Calculated properties

Within r2SCAN+rVV10 shifted to the HSE06 gap, Fr2 Pt1 Se2 (space group Immm, orthorhombic) is found to have a calculated optical absorption onset relative to Eg of 0.62 eV, a threshold energy for direct absorption of 10 per micrometer of 3.11 eV, an α_dir(589 nm) of 0.00 per μm and a maximum theoretical PV efficiency for a 0.5-micrometer-thick absorber (direct absorption only) of 9.1 %.

Within r2SCAN+rVV10 shifted to the HSE06 gap, Sn3 Sr1 Te4 (space group Cmmm, orthorhombic) is found to have a calculated optical absorption onset relative to Eg of 0.19 eV, a threshold energy for direct absorption of 10 per micrometer of 1.21 eV, an α_dir(589 nm) of 68 per μm and a maximum theoretical PV efficiency for a 0.5-micrometer-thick absorber (direct absorption only) of 13.3 %.

Li2 Mn1 O6 Ru1 (space group C2, monoclinic) was studied in r2SCAN+U shifted to the HSE06 gap, where its calculated optical absorption onset relative to Eg equals 0.00 eV, its threshold energy for direct absorption of 10 per micrometer equals 1.61 eV, its α_dir(589 nm) equals 17 per μm and its maximum theoretical PV efficiency for a 0.5-micrometer-thick absorber (direct absorption only) equals 30.4 %.

Ag2 Na1 P1 Se4 (space group I-42m, tetragonal) was studied in r2SCAN+rVV10 shifted to the HSE06 gap, where its calculated optical absorption onset relative to Eg equals 1.03 eV, its threshold energy for direct absorption of 10 per micrometer equals 2.63 eV, its α_dir(589 nm) equals 0.0056 per μm and its maximum theoretical PV efficiency for a 0.5-micrometer-thick absorber (direct absorption only) equals 7.7 %.

Within r2SCAN+rVV10 shifted to the HSE06 gap, Be1 Cs1 Pu1 S3 (space group P21/m, monoclinic) is found to have a calculated optical absorption onset relative to Eg of 0.00 eV, a threshold energy for direct absorption of 10 per micrometer of 2.51 eV, an α_dir(589 nm) of 0.00 per μm and a maximum theoretical PV efficiency for a 0.5-micrometer-thick absorber (direct absorption only) of 15.5 %.

Within r2SCAN+rVV10 shifted to the HSE06 gap, Dy1 Er1 Rb2 Se4 (space group P2/m, monoclinic) (remark: 4f levels left out) is found to have a calculated optical absorption onset relative to Eg of 0.79 eV, a threshold energy for direct absorption of 10 per micrometer of 3.58 eV, an α_dir(589 nm) of 0.00 per μm and a maximum theoretical PV efficiency for a 0.5-micrometer-thick absorber (direct absorption only) of 1.1 %.

Within r2SCAN+rVV10 shifted to the HSE06 gap, Ga1 Na1 P2 Sr1 (space group C2/m, monoclinic) is found to have a calculated optical absorption onset relative to Eg of 0.17 eV, a threshold energy for direct absorption of 10 per micrometer of 2.71 eV, an α_dir(589 nm) of 5.7 per μm and a maximum theoretical PV efficiency for a 0.5-micrometer-thick absorber (direct absorption only) of 28.9 %.

Bi1 Dy1 K2 Se4 (space group P2/m, monoclinic) was studied in r2SCAN+rVV10 shifted to the HSE06 gap (remark: 4f levels left out), where its calculated optical absorption onset relative to Eg equals 0.25 eV, its threshold energy for direct absorption of 10 per micrometer equals 3.23 eV, its α_dir(589 nm) equals 0.00 per μm and its maximum theoretical PV efficiency for a 0.5-micrometer-thick absorber (direct absorption only) equals 8.0 %.

Within r2SCAN shifted to the HSE06 gap, high-temperature Ru2Ge3 is found to have a calculated optical absorption onset relative to Eg of 0.72 eV, a threshold energy for direct absorption of 10 per micrometer of 1.67 eV, an α_dir(589 nm) of 57 per μm and a maximum theoretical PV efficiency for a 0.5-micrometer-thick absorber (direct absorption only) of 14.0 %.

Cs2 Pd4 S17 U6 (space group P4/mnc, tetragonal) was studied in r2SCAN shifted to the HSE06 gap, where its calculated optical absorption onset relative to Eg equals 0.08 eV, its threshold energy for direct absorption of 10 per micrometer equals 2.05 eV, its α_dir(589 nm) equals 18 per μm and its maximum theoretical PV efficiency for a 0.5-micrometer-thick absorber (direct absorption only) equals 26.3 %.

Within r2SCAN+rVV10 shifted to the HSE06 gap, Ca1 La2 Se4 (space group Cmcm, orthorhombic) is found to have a calculated optical absorption onset relative to Eg of 0.60 eV, a threshold energy for direct absorption of 10 per micrometer of 2.95 eV, an α_dir(589 nm) of 0.00 per μm and a maximum theoretical PV efficiency for a 0.5-micrometer-thick absorber (direct absorption only) of 9.6 %.

Ba2 Np1 S4 (space group Pbam, orthorhombic) was studied in r2SCAN+rVV10 shifted to the HSE06 gap, where its calculated optical absorption onset relative to Eg equals 0.11 eV, its threshold energy for direct absorption of 10 per micrometer equals 3.13 eV, its α_dir(589 nm) equals 0.00 per μm and its maximum theoretical PV efficiency for a 0.5-micrometer-thick absorber (direct absorption only) equals 10.5 %.